r2SCAN+rVV10 gives K₂LaSbTe₄ in P2/m an electron density of states mass of 0.42 m_e, an effective density of conduction states at 300 K of 6.8e+18 per cm³, a distance to the next conduction band of 0.77 eV, a hole mass of 0.88 m_e, a hole density of states mass of 1.5 m_e and an effective density of valence states at 300 K of 4.5e+19 per cm³.
HSE gives Cd₂GeO₄ in I4̄2m an elastic Debye temperature of 260.8 K.
HSE gives EuGa₂Se₄ in Fddd a theoretical band gap of 2.29 eV.
r²SCAN gives InGa4As2Sb3 in R3m (+0.75% uniaxial strain along [0001]) a density of states within about 0.2 eV of the Fermi level of 0.024 states/eV per atom, an energy relative to the unstrained cell of 0.513 meV/atom and a uniaxial stress, positive in tension of 0.797 GPa.
GGA-PBEsol predicts that Ca₄Cu₈SiGeAs₆ in I4̄2m has a volume of 16.9 Å³/atom.
r2SCAN+rVV10 with HSE06 band edges gives a vacant Sr site in SrCa₂P₂ in P3̄m1 (remark: further charges may be stable) a zero phonon line (electron capture at charge -1) of 1.73 eV, a relaxation energy (electron capture at charge -1) of 0.38 eV, a mean phonon energy (electron capture at charge -1) of 26 meV, a lower bound on the Huang Rhys factor (electron capture at charge -1) of 14.4, a classical barrier to nonradiative capture (electron capture at charge -1) of 1.21 eV and an emission peak if radiative (electron capture at charge -1) of 1.35 eV.
r2SCAN+rVV10 predicts that the interface between Ca(111) and ZrC(001) has a work of separation of 1.69 J/m², a work of adhesion (at most twice the metal's surface energy) of 1.12 J/m², a contact angle of 0 degrees and a spacing of 2.43 Å.
r2SCAN+U predicts that Li₈Mn₂Pa₂O₁₁ in P1 has an energy above hull of 36 meV/atom, a density of 5.29 g/cm³ and a formation energy with spin-orbit coupling of -2.651 eV/atom.